Calculated properties

| crystal | functional | volume of the unit cell (Z = 4) [Å³] |
|---|---|---|
| pseudobrookite-type magnesium dititanate | MACE-MPA-0+D3(BJ) (machine-learned potential) | 367.3 |